DFT results

With r2SCAN, we obtain for Ag<sub>4</sub>In<sub>2</sub>MgSr (space group R-3m) a reflectance (450 nm) of 64 %, a reflectance (550 nm) of 56 %, a reflectance (633 nm) of 74 % and a reflectance (650 nm) of 76 %.
With r2SCAN, we obtain for Ag<sub>6</sub>LaSn<sub>6</sub> (space group Immm) a reflectance (450 nm) of 64 %, a reflectance (550 nm) of 67 %, a reflectance (633 nm) of 68 % and a reflectance (650 nm) of 68 %.
Calculations on IrNb<sub>5</sub>Rh<sub>4</sub> (space group P4/mmm) with r2SCAN yield a reflectance (450 nm) of 62 %, a reflectance (550 nm) of 62 %, a reflectance (633 nm) of 59 % and a reflectance (650 nm) of 58 %.
With r2SCAN, we obtain for Ga<sub>4</sub>Ge<sub>2</sub>Mg<sub>3</sub> (space group P-62m) a reflectance (450 nm) of 69 %, a reflectance (550 nm) of 68 %, a reflectance (633 nm) of 64 % and a reflectance (650 nm) of 63 %.
With r2SCAN, we obtain for CoNiZn<sub>2</sub> (space group P4/mmm) a reflectance (450 nm) of 51 %, a reflectance (550 nm) of 58 %, a reflectance (633 nm) of 64 % and a reflectance (650 nm) of 65 %.
Calculations on FLa<sub>5</sub>N<sub>4</sub> (space group Immm) with r2SCAN yield a reflectance (450 nm) of 19 %, a reflectance (550 nm) of 13 %, a reflectance (633 nm) of 5 % and a reflectance (650 nm) of 4 %.
Calculations on In<sub>3</sub>IrNb<sub>12</sub> (space group Pmmm) with r2SCAN yield a reflectance (450 nm) of 58 %, a reflectance (550 nm) of 62 %, a reflectance (633 nm) of 65 % and a reflectance (650 nm) of 64 %.
Calculations on Y4GaSe2S (space group P2/m) with r2SCAN yield a reflectance (450 nm) of 30 %, a reflectance (550 nm) of 33 %, a reflectance (633 nm) of 39 % and a reflectance (650 nm) of 39 %.
Calculations on Hf<sub>2</sub>Mg<sub>2</sub>Zr (space group I4/mmm) with r2SCAN yield a reflectance (450 nm) of 60 %, a reflectance (550 nm) of 59 %, a reflectance (633 nm) of 64 % and a reflectance (650 nm) of 65 %.
With r2SCAN, we obtain for Hf2Co3Si (space group P63/mmc) a reflectance (450 nm) of 53 %, a reflectance (550 nm) of 55 %, a reflectance (633 nm) of 59 % and a reflectance (650 nm) of 59 %.
With r2SCAN+rVV10, we obtain for CoFeLa<sub>2</sub> (space group R3m) a reflectance (450 nm) of 55 %, a reflectance (550 nm) of 54 %, a reflectance (633 nm) of 56 % and a reflectance (650 nm) of 56 %.
Calculations on CLu<sub>5</sub>Si<sub>3</sub> (space group P6<sub>3</sub>/mcm) with r2SCAN yield a reflectance (450 nm) of 48 %, a reflectance (550 nm) of 45 %, a reflectance (633 nm) of 42 % and a reflectance (650 nm) of 42 %.
With r2SCAN, we obtain for ZrTiCu (space group P4/mmm) a reflectance (450 nm) of 61 %, a reflectance (550 nm) of 62 %, a reflectance (633 nm) of 62 % and a reflectance (650 nm) of 63 %.
With r2SCAN, we obtain for Al<sub>3</sub>RuSc<sub>3</sub>Si<sub>2</sub> (space group P-62m) a reflectance (450 nm) of 55 %, a reflectance (550 nm) of 45 %, a reflectance (633 nm) of 51 % and a reflectance (650 nm) of 51 %.
Calculations on Ca<sub>2</sub>Ge<sub>2</sub>Pd<sub>5</sub> (space group P4/mmm) with r2SCAN yield a reflectance (450 nm) of 55 %, a reflectance (550 nm) of 60 %, a reflectance (633 nm) of 63 % and a reflectance (650 nm) of 62 %.
With r2SCAN, we obtain for AsCu<sub>2</sub>S<sub>2</sub>Se (space group Cmc2<sub>1</sub>) a reflectance (450 nm) of 34 %, a reflectance (550 nm) of 31 %, a reflectance (633 nm) of 24 % and a reflectance (650 nm) of 23 %.